{"formula": "Cu3NiRuCo2", "sg": "Fmm2", "case": "I4mm ordering, 40% unlike pairs", "xc": "MACE-MPA-0 (machine-learned potential)", "energy relative to the Amm2 order [meV/atom]": 2.310}